## mercury magnesium selenide (HgMgSe2) (P6_3mc)
PBEsol results
conventional cell volume: 220.6 Å³
number of atoms in the cell: 8
volume per atom: 27.58 Å³

## rubidium europium sulfide (RbEuS2) (R-3m)
r2SCAN results
cell volume V (hexagonal axes): 349.0 Å³
number of atoms in the cell: 12
volume per atom: 29.08 Å³

## thallium tungsten oxide (Tl2WO4) (Pnma)
r2SCAN results
volume of the unit cell (Z = 4): 570.1 Å³

## GeSi3 (C2)
PBEsol results
unit cell volume (16 atoms): 351.2 Å³

## Hf2GaSi (P21/m)
r2SCAN results
unit-cell volume (Z = 2): 141.4 Å³

## lithium copper zinc telluride (LiCuZnTe2) (P-4m2)
HSE06 results
unit cell volume (5 atoms): 118.8 Å³

## FeNa2BO4 (Pc)
r2SCAN+U results
unit cell volume (Z = 2): 177.9 Å³

## 2H-MoSe2 (P63/mmc)
PBE+U results
cell volume: 143.9 Å³
number of atoms in the cell: 6

## AlAgMgCaS4 (I-4)
LDA results
conventional cell volume (16 atoms): 365.5 Å³
volume per atom: 22.84 Å³

## rocksalt TiC (Fm-3m)
PBEsol results
volume of the conventional unit cell (8 atoms): 79.14 Å³

## aluminum antimonide (AlSb)
PBE results
cell volume (Z = 4): 241.1 Å³
volume per atom: 30.14 Å³

## thallium tungsten oxide (Tl2WO6) (Pbcn)
HSE06 results
volume of the conventional unit cell: 467.6 Å³
number of formula units Z: 4

## Re4Si7 (Cm)
r2SCAN results
cell volume V: 602.8 Å³
number of formula units Z: 4

## Sc6Mg2CO (Fm-3m)
PBEsol results
conventional cell volume: 733.8 Å³
number of formula units Z: 4

## silver indium aluminum selenide (Ag2InAlSe4) (I-4)
HSE06+D3 results
volume of the unit cell: 404.0 Å³
number of atoms in the cell: 16
volume per atom: 25.25 Å³

## GeWO5 (Pmc2_1)
PET-OMat-S (machine-learned potential) results
unit cell volume (14 atoms): 178.3 Å³